Computed values

Formula & Case & Theory & Remark & Electron barrier [eV] & Hole barrier [eV] \\
\hline
InGaAs$_{2}$ (001) with a PdBi$_{2}$ overlayer & - & r2SCAN with HSE06 band edges & this method failed its lab check & 0.05 & 0.47 \\
Sn (100)/ScAlN$_{2}$ (100) [wurtzite (11-20)] & - & r2SCAN+rVV10 with HSE06 band edges & this method failed a lab check: a barrier's change between two metals on one substrate & 2.33 & 1.88 \\
P substituting for Si at the C49-TiSi$_{2}$(010)/Si(001) interface & incorporated dose: 1.69x10^14 at/cm2 & r2SCAN & an idealized interface; this method failed its lab check & 0.46 & 0.32 \\
ZrH on BeTe(001) & - & r2SCAN with HSE06 band edges & this method failed its lab check & 1.27 & 1.14 \\
TaB (001)/RbHoSe$_{2}$ (10-14) & - & r2SCAN+rVV10 with HSE06 band edges & this method failed a lab check: a barrier's change between two metals on one substrate; 4f levels left out & 0.436 & 2.13 \\
Ge (110) with an YRh overlayer & - & r2SCAN with HSE06 band edges & this method failed its lab check & 0.70 & -0.04 \\
In (001)/AsS$_{2}$ (100) & - & r2SCAN+rVV10 with HSE06 band edges & this method failed a lab check: a barrier's change between two metals on one substrate & 0.483 & 1.57 \\
ScGe$_{2}$ (010)/Ag$_{2}$O$_{3}$ (010) & - & r2SCAN+rVV10 with HSE06 band edges & this method failed a lab check: a barrier's change between two metals on one substrate & 0.38 & 1.32 \\